When Sn3S4Se2 in P-3m1 is calculated with MACE-MPA-0+D3(BJ) (machine-learned potential), the unit cell volume is 212.6 Å³ and the number of atoms in the cell is 9.